Calculated properties

Q: What does r2SCAN give for the 121Sb Mössbauer effect in half-Heusler TiRhSb?
A: The antimony isomer shift referenced to InSb is 2.62 mm/s and the Sb quadrupole coupling constant is 0.00 mm/s.

Q: What does r2SCAN give for the 121Sb Mössbauer effect in tetragonal Pt9 Sb1 Zr2 (P4/mmm)?
A: The antimony isomer shift referenced to InSb is 0.75 mm/s, the Sb quadrupole coupling constant is -2.48 mm/s, the V<sub>zz</sub> at the Sb nucleus is 5.66 ×10²¹ V/m² and the asymmetry parameter of the electric field gradient at Sb is 0.00.

Task: estimate the r2SCAN+rVV10 result for the 121Sb Mössbauer spectrum of C2H5F6N2Sb (P21/c).
Answer: antimony isomer shift referenced to InSb 10.03 mm/s, Sb quadrupole coupling constant 0.39 mm/s, V<sub>zz</sub> at the Sb nucleus -0.88 ×10²¹ V/m² and asymmetry parameter of the electric field gradient at Sb 0.83

Q: What does r2SCAN+rVV10 give for the 121Sb Mössbauer spectrum of Ba5IrSb2 (Pnma)?
A: The antimony isomer shift referenced to InSb is 1.18 mm/s, the Sb quadrupole coupling constant is -2.32 mm/s, the V<sub>zz</sub> at the Sb nucleus is 5.29 ×10²¹ V/m² and the asymmetry parameter of the electric field gradient at Sb is 0.32.

Task: estimate the r2SCAN result for the 121Sb Mössbauer effect in tetragonal Ni2 Sb2 Sr1 (I4/mmm).
Answer: antimony isomer shift referenced to InSb 1.17 mm/s, Sb quadrupole coupling constant -9.42 mm/s, V<sub>zz</sub> at the Sb nucleus 21.5 ×10²¹ V/m² and asymmetry parameter of the electric field gradient at Sb 0.00

Q: What does r2SCAN give for the 121Sb Mössbauer effect in orthorhombic Pd3 Sb1 Sr3 (Cmcm)?
A: The antimony isomer shift referenced to InSb is 1.31 mm/s, the Sb quadrupole coupling constant is 6.43 mm/s, the V<sub>zz</sub> at the Sb nucleus is -14.7 ×10²¹ V/m² and the asymmetry parameter of the electric field gradient at Sb is 0.09.

Q: What does r2SCAN give for the 121Sb Mössbauer spectrum of CaSbF5 (C2/c)?
A: The antimony isomer shift referenced to InSb is -12.59 mm/s, the Sb quadrupole coupling constant is -4.78 mm/s, the V<sub>zz</sub> at the Sb nucleus is 10.9 ×10²¹ V/m² and the asymmetry parameter of the electric field gradient at Sb is 0.60.

Task: estimate the r2SCAN+rVV10 result for the 121Sb Mössbauer effect in hexagonal Au1 Ca6 Sb2 (P-62m).
Answer: antimony isomer shift referenced to InSb 1.48 mm/s, Sb quadrupole coupling constant -0.32 mm/s, V<sub>zz</sub> at the Sb nucleus 0.73 ×10²¹ V/m² and asymmetry parameter of the electric field gradient at Sb 0.00

Task: estimate the r2SCAN result for the 121Sb Mössbauer spectrum of LaRh6SiSb3 (P-6m2).
Answer: antimony isomer shift referenced to InSb 1.79 mm/s, Sb quadrupole coupling constant -4.84 mm/s, V<sub>zz</sub> at the Sb nucleus 11.1 ×10²¹ V/m² and asymmetry parameter of the electric field gradient at Sb 0.42

Task: estimate the r2SCAN+rVV10 result for the 121Sb Mössbauer effect in cubic Br6 Cs2 Li1 Sb1 (Fm-3m).
Answer: antimony isomer shift referenced to InSb -9.84 mm/s and Sb quadrupole coupling constant 0.00 mm/s

Q: What does r2SCAN give for the 121Sb Mössbauer effect in cubic Mg1 Ni2 Sb1 (Fm-3m)?
A: The antimony isomer shift referenced to InSb is 3.26 mm/s and the Sb quadrupole coupling constant is 0.00 mm/s.

Q: What does r2SCAN give for the 121Sb Mössbauer effect in hexagonal Cr1 Mg14 Sb1 (P-6m2)?
A: The antimony isomer shift referenced to InSb is -0.95 mm/s, the Sb quadrupole coupling constant is -2.19 mm/s, the V<sub>zz</sub> at the Sb nucleus is 4.99 ×10²¹ V/m² and the asymmetry parameter of the electric field gradient at Sb is 0.11.

Q: What does r2SCAN+rVV10 give for the 121Sb Mössbauer effect in monoclinic La6 Sb2 Se3 Si1 (C2/m)?
A: The antimony isomer shift referenced to InSb is 1.15 mm/s, the Sb quadrupole coupling constant is -0.83 mm/s, the V<sub>zz</sub> at the Sb nucleus is 1.90 ×10²¹ V/m² and the asymmetry parameter of the electric field gradient at Sb is 0.40.

Q: What does r2SCAN give for the 121Sb Mössbauer effect in monoclinic O12 Sb2 Zn7 (C2/c)?
A: The antimony isomer shift referenced to InSb is 7.48 mm/s, the Sb quadrupole coupling constant is 2.60 mm/s, the V<sub>zz</sub> at the Sb nucleus is -5.93 ×10²¹ V/m² and the asymmetry parameter of the electric field gradient at Sb is 0.28.

Task: estimate the r2SCAN result for the 121Sb Mössbauer spectrum of TaSb2 (I4/mcm).
Answer: antimony isomer shift referenced to InSb 0.19 mm/s, Sb quadrupole coupling constant -4.96 mm/s, V<sub>zz</sub> at the Sb nucleus 11.3 ×10²¹ V/m² and asymmetry parameter of the electric field gradient at Sb 0.90

Task: estimate the r2SCAN result for the 121Sb Mössbauer effect in tetragonal Ca1 Cu8 Sb4 (I4/m).
Answer: antimony isomer shift referenced to InSb 0.69 mm/s, Sb quadrupole coupling constant 2.48 mm/s, V<sub>zz</sub> at the Sb nucleus -5.67 ×10²¹ V/m² and asymmetry parameter of the electric field gradient at Sb 0.18

Task: estimate the r2SCAN result for the 121Sb Mössbauer effect in orthorhombic Ag1 Ca1 Sb1 (Pnma).
Answer: antimony isomer shift referenced to InSb 1.50 mm/s, Sb quadrupole coupling constant -6.90 mm/s, V<sub>zz</sub> at the Sb nucleus 15.7 ×10²¹ V/m² and asymmetry parameter of the electric field gradient at Sb 0.62

Q: What does r2SCAN+rVV10 give for the 121Sb Mössbauer effect in rhombohedral Bi3 Sb1 Te6 (R-3m)?
A: The antimony isomer shift referenced to InSb is -6.13 mm/s, the Sb quadrupole coupling constant is 0.23 mm/s, the V<sub>zz</sub> at the Sb nucleus is -0.53 ×10²¹ V/m² and the asymmetry parameter of the electric field gradient at Sb is 0.00.

Task: estimate the r2SCAN+rVV10 result for the 121Sb Mössbauer effect in tetragonal La5 S4 Sb1 (I4/mmm).
Answer: antimony isomer shift referenced to InSb 0.87 mm/s, Sb quadrupole coupling constant -1.95 mm/s, V<sub>zz</sub> at the Sb nucleus 4.45 ×10²¹ V/m² and asymmetry parameter of the electric field gradient at Sb 0.00

Q: What does r2SCAN give for the 121Sb Mössbauer effect in orthorhombic Ir1 Sb1 Te1 (Pca2<sub>1</sub>)?
A: The antimony isomer shift referenced to InSb is 0.32 mm/s, the Sb quadrupole coupling constant is -13.75 mm/s, the V<sub>zz</sub> at the Sb nucleus is 31.4 ×10²¹ V/m² and the asymmetry parameter of the electric field gradient at Sb is 0.01.

Task: estimate the r2SCAN+rVV10 result for the 121Sb Mössbauer effect in orthorhombic Ag2 S4 Sb1 Sn1 (Pmn2<sub>1</sub>).
Answer: antimony isomer shift referenced to InSb -5.33 mm/s, Sb quadrupole coupling constant -3.62 mm/s, V<sub>zz</sub> at the Sb nucleus 8.25 ×10²¹ V/m² and asymmetry parameter of the electric field gradient at Sb 0.75

Q: What does r2SCAN+rVV10 give for the 121Sb Mössbauer effect in orthorhombic Au1 Sb1 Se1 (Pca2<sub>1</sub>)?
A: The antimony isomer shift referenced to InSb is -2.70 mm/s, the Sb quadrupole coupling constant is -11.14 mm/s, the V<sub>zz</sub> at the Sb nucleus is 25.4 ×10²¹ V/m² and the asymmetry parameter of the electric field gradient at Sb is 0.49.

Q: What does r2SCAN give for the 121Sb Mössbauer spectrum of SrPt2Sb2 (I4/mmm)?
A: The antimony isomer shift referenced to InSb is 0.57 mm/s, the Sb quadrupole coupling constant is -6.25 mm/s, the V<sub>zz</sub> at the Sb nucleus is 14.3 ×10²¹ V/m² and the asymmetry parameter of the electric field gradient at Sb is 0.00.

Q: What does r2SCAN give for the 121Sb Mössbauer spectrum of Pd7AuSb2 (I4/mmm)?
A: The antimony isomer shift referenced to InSb is 1.42 mm/s, the Sb quadrupole coupling constant is 3.59 mm/s, the V<sub>zz</sub> at the Sb nucleus is -8.18 ×10²¹ V/m² and the asymmetry parameter of the electric field gradient at Sb is 0.00.